[HSE06] InAl4P2Sb3 in Cm: cell volume V = 525.2 Å³, number of formula units Z = 2
[r²SCAN] CsNdS2 in R-3m: cell volume V (hexagonal axes) = 375.3 Å³, number of atoms in the cell = 12
[r2SCAN+rVV10] Cs2AgNbTe4 in Fddd: cell volume V (64 atoms) = 2568 Å³
[r2SCAN+U] Ag7Au6Co7O26Rh6 in R-3, no. 148: cell volume V (hexagonal axes, 156 atoms) = 1835 Å³, volume per atom = 11.76 Å³
[PBEsol] half-Heusler lanthanum platinum bismuthide: cell volume V = 323.2 Å³, number of formula units Z = 4, volume per atom = 26.94 Å³
[r²SCAN] tungsten silicide W7Si3 in P63/mmc, no. 194: cell volume V = 304.2 Å³, number of formula units Z = 2, volume per atom = 15.21 Å³
[r²SCAN] Sr-Mg-Zn-In compound Sr2MgZn3In4 in P-4m2, no. 115: cell volume V = 246.5 Å³, number of formula units Z = 1, volume per atom = 24.65 Å³
[PBEsol] osmium bismuth oxide OsBi6O12 in R-3, no. 148: cell volume V (hexagonal axes) = 843.4 Å³, number of formula units Z = 3, volume per atom = 14.80 Å³
[vdW-DF-cx] tin tantalum sulfide Sn2TaS2 in R-3m, no. 166: cell volume V (hexagonal axes, 30 atoms) = 661.2 Å³
[PBEsol] Pt-Cu compound Pt4Cu5 in I4/mmm, no. 139: cell volume V = 237.4 Å³, number of atoms in the cell = 18
[PBEsol] AsGa6Sb5 in Cm, no. 8: cell volume V = 659.6 Å³, number of formula units Z = 2
[r²SCAN] KVH3 in P63/mmc: cell volume V = 146.0 Å³, number of atoms in the cell = 10
[r²SCAN] lithium lanthanum copper oxide LiLaCu2O4 in P42/mmc, no. 131: cell volume V (16 atoms) = 188.6 Å³
[r²SCAN] Sc4V6C9 in Cm: cell volume V (Z = 2) = 403.2 Å³
[PBEsol] ordered Cd0.4Hg0.4Zn0.2Se in Imm2, no. 44: cell volume V = 543.3 Å³, number of atoms in the cell = 20
[OFR2] tetragonal zinc phosphide: cell volume V = 719.6 Å³, number of atoms in the cell = 40